According to HSE, a P atom occupying a Sb lattice site (site 4 of 6) in ordered In₀.₆₂₅Al₀.₃₇₅Sb (Amm2) (1 in 16) has a calculated largest eigenvalue gap in the neighborhood of the Fermi level of 0.875 eV and a calculated energy separation between the highest filled and lowest empty states of 0.875 eV. At the HSE level, an Al atom occupying a Si lattice site in Cu₂SiO₃ (Cmc2₁) (1 in 6) shows a calculated largest eigenvalue gap in the neighborhood of the Fermi level of 2.417 eV, a calculated energy separation between the highest filled and lowest empty states of 0.057 eV, a total magnetic moment per cell of 1 μ_B and a largest local spin magnetic moment μ_spin of 0.227 μ_B. According to HSE, a neutral vacancy on the O sublattice (site 2 of 3) in SrGd₂Al₂O₇ (I4/mmm) (48-atom cell) has a calculated largest eigenvalue gap in the neighborhood of the Fermi level of 3.140 eV, a calculated energy separation between the highest filled and lowest empty states of 1.727 eV, a total magnetic moment per cell of 56 μ_B and a largest local spin magnetic moment μ_spin of 6.965 μ_B. According to GGA-PBEsol, CsK₂RhO₂ (I4/mmm) has a calculated largest eigenvalue gap in the neighborhood of the Fermi level of 0.834 eV and a calculated energy separation between the highest filled and lowest empty states of 0.834 eV. According to HSE, a neutral vacancy on the Br sublattice in RbBrCl₂ (P6₃/mmc) (32-atom cell) has a calculated largest eigenvalue gap in the neighborhood of the Fermi level of 2.681 eV, a calculated energy separation between the highest filled and lowest empty states of 1.007 eV, a total magnetic moment per cell of 1 μ_B and a largest local spin magnetic moment μ_spin of 0.436 μ_B. At the GGA-PBEsol level, Nb substituting for Si (site 2 of 4) in SiO2 (P1) (12.5% Nb) shows a calculated largest eigenvalue gap in the neighborhood of the Fermi level of 4.026 eV and a calculated energy separation between the highest filled and lowest empty states of 0.835 eV. As measured, undoped SiO2 (hexagonal, P3121) has a band gap of 8.9 eV (direct). According to r²SCAN, a neutral Te vacancy (6-fold site) in a sheet of Bi2Sb2S3Te3 (20-atom cell) has a calculated largest eigenvalue gap in the neighborhood of the Fermi level of 0.585 eV and a calculated energy separation between the highest filled and lowest empty states of 0.115 eV. According to DD-r2SCANH, ordered Cd₀.₅Hg₀.₂₅Zn₀.₂₅S (P1) has a calculated largest eigenvalue gap in the neighborhood of the Fermi level of 1.995 eV and a calculated energy separation between the highest filled and lowest empty states of 1.995 eV. According to r²SCAN, P substituting for O (site 1 of 5) in ScAlTiO5 (Cmc21) (1 in 30) has a calculated largest eigenvalue gap in the neighborhood of the Fermi level of 1.373 eV and a calculated energy separation between the highest filled and lowest empty states of 1.373 eV. At the r2SCAN+rVV10 level, a Mg atom occupying a Na lattice site in NaAg₃HfS₄ (P4̄3m) (1 in 4) shows a calculated largest eigenvalue gap in the neighborhood of the Fermi level of 1.602 eV and a calculated energy separation between the highest filled and lowest empty states of 0.000 eV. At the LDA level, BiTe₂Br₄ (P1̄) shows a calculated largest eigenvalue gap in the neighborhood of the Fermi level of 1.009 eV and a calculated energy separation between the highest filled and lowest empty states of 1.009 eV. At the HSE level, a neutral Au antisite on the La site in BaLaAuTe₃ (Cmcm) (36-atom cell) shows a calculated largest eigenvalue gap in the neighborhood of the Fermi level of 1.244 eV and a calculated energy separation between the highest filled and lowest empty states of 0.000 eV.